formula & symmetry & method & result \\
\hline
La2YScS4 & P2/m & r²SCAN & C46 29.9 GPa \\
MgNa$_{3}$HP$_{2}$O$_{8}$ & P$\bar{1}$, triclinic & r²SCAN & C45 4.3 GPa; C46 4.2 GPa; C56 6.8 GPa \\
Co$_{2}$Ge$_{3}$ & C2/c, monoclinic & r²SCAN & C11 238 GPa; C12 89.6 GPa; C13 120 GPa; C22 145 GPa; C23 105 GPa; C33 218 GPa \\
PtNb$_{2}$Se$_{2}$S$_{4}$ & C2/m, monoclinic & r2SCAN+rVV10 & C11 41.9 GPa; C12 12.0 GPa; C13 22.3 GPa; C22 165 GPa; C23 28.3 GPa; C33 166 GPa \\
WRu3 & P63/mmc & r²SCAN & C11 548 GPa; C12 230 GPa; C13 208 GPa; C33 631 GPa; C44 175 GPa \\
In$_{4}$Ni$_{2}$LaCa & Amm2, orthorhombic & r²SCAN & C11 111 GPa; C12 65.4 GPa; C13 48.0 GPa; C22 121 GPa; C23 53.7 GPa; C33 72.3 GPa \\
Ge2TeS & P21/m & r²SCAN & C46 -1.5 GPa \\
ScCu$_{2}$Te$_{3}$ & C2/m, monoclinic & r2SCAN+rVV10 & C46 3.6 GPa \\
NiV$_{2}$O$_{10}$Se$_{2}$ & P$\bar{1}$, triclinic & r2SCAN+U & C11 127 GPa; C12 40.7 GPa; C13 34.6 GPa; C22 212 GPa; C23 31.6 GPa; C33 107 GPa \\
VCaF$_{5}$ & C2/c, monoclinic & r2SCAN+U & C44 34.5 GPa; C55 60.6 GPa; C66 17.4 GPa; C15 59.6 GPa; C25 -20.5 GPa; C35 -24.0 GPa \\
Zn$_{2}$CdSe$_{3}$ & Cc, monoclinic & r2SCAN+rVV10 & C11 101 GPa; C12 47.8 GPa; C13 39.9 GPa; C22 102 GPa; C23 40.5 GPa; C33 105 GPa \\
C6H8O4 & P-1 & r2SCAN+rVV10 & C24 9.1 GPa; C25 -2.2 GPa; C26 6.3 GPa; C34 8.2 GPa; C35 -2.3 GPa; C36 0.1 GPa \\
La$_{4}$B$_{4}$Br$_{5}$ & C2/m, monoclinic & r2SCAN+rVV10 & C44 23.5 GPa; C55 9.8 GPa; C66 14.3 GPa; C15 4.6 GPa; C25 6.6 GPa; C35 11.0 GPa \\
BaCo3O6 & C2/m & r2SCAN+U & C44 23.3 GPa; C55 31.1 GPa; C66 99.1 GPa; C15 -12.3 GPa; C25 12.4 GPa; C35 2.5 GPa \\
SrBaSiO$_{4}$ & P2$_{1}$2$_{1}$2$_{1}$, orthorhombic & r²SCAN & C11 145 GPa; C12 47.1 GPa; C13 51.5 GPa; C22 190 GPa; C23 49.8 GPa; C33 159 GPa \\
SnLa$_{3}$O & C2/m, monoclinic & r2SCAN+rVV10 & C11 90.4 GPa; C12 4.9 GPa; C13 45.9 GPa; C22 93.4 GPa; C23 48.4 GPa; C33 95.9 GPa \\
Zr8In & I4/mmm & r²SCAN & C11 154 GPa; C12 59.4 GPa; C13 75.5 GPa; C33 118 GPa; C44 61.7 GPa; C66 26.8 GPa \\
La$_{10}$Si$_{17}$ & Imm2, orthorhombic & r²SCAN & C11 138 GPa; C12 57.1 GPa; C13 58.0 GPa; C22 133 GPa; C23 31.9 GPa; C33 137 GPa \\
Tb$_{2}$GeB$_{2}$O$_{8}$ & Pbcn, orthorhombic & r²SCAN & C44 78.0 GPa; C55 72.9 GPa; C66 93.2 GPa \\
Zn$_{2}$Ag$_{5}$F$_{12}$ & C2/m, monoclinic & r²SCAN & C46 2.8 GPa \\
RbGeTaS$_{5}$ & P$\bar{1}$, triclinic & r2SCAN+rVV10 & C24 -6.7 GPa; C25 0.6 GPa; C26 -1.9 GPa; C34 -17.7 GPa; C35 1.4 GPa; C36 -1.5 GPa \\
Pd3Si & C2/m & r²SCAN & C46 7.5 GPa \\
Li8Pr7Ge10 & Cmmm & r²SCAN & C44 53.7 GPa; C55 64.7 GPa; C66 38.4 GPa \\
Sc$_{6}$ZnS$_{5}$ & C2/m, monoclinic & r²SCAN & C44 78.3 GPa; C55 77.2 GPa; C66 61.5 GPa; C15 -21.3 GPa; C25 22.2 GPa; C35 0.2 GPa \\
GaMgLa$_{4}$ & Pm, monoclinic & r²SCAN & C44 20.4 GPa; C55 14.4 GPa; C66 22.4 GPa; C15 2.8 GPa; C25 5.8 GPa; C35 -0.7 GPa \\
FeMgSiO$_{4}$ & Pnma, orthorhombic & r2SCAN+U & C44 71.9 GPa; C55 67.1 GPa; C66 27.0 GPa \\
C$_{16}$H$_{24}$AgKN$_{4}$O$_{12}$ & I4/m, tetragonal & r2SCAN+rVV10 & C11 37.8 GPa; C12 9.0 GPa; C13 10.5 GPa; C33 49.5 GPa; C44 2.1 GPa; C66 12.0 GPa \\
B-type AlP$_{3}$O$_{9}$ & P2$_{1}$/c, monoclinic & r²SCAN & C11 155 GPa; C12 28.7 GPa; C13 36.2 GPa; C22 106 GPa; C23 25.4 GPa; C33 132 GPa \\
ScLa$_{3}$ & I4/mmm, tetragonal & r²SCAN & C11 43.3 GPa; C12 23.1 GPa; C13 22.4 GPa; C33 48.9 GPa; C44 27.1 GPa; C66 25.3 GPa \\
C$_{5}$H$_{4}$MnN$_{2}$O$_{5}$ & P2$_{1}$, monoclinic & r2SCAN+rVV10 & C46 -0.1 GPa \\
SnIrY$_{2}$ & P2$_{1}$/m, monoclinic & r²SCAN & C46 5.4 GPa \\
Rh$_{2}$Y$_{3}$Si$_{3}$ & Cmcm, orthorhombic & r²SCAN & C11 209 GPa; C12 87.6 GPa; C13 72.6 GPa; C22 182 GPa; C23 63.6 GPa; C33 202 GPa \\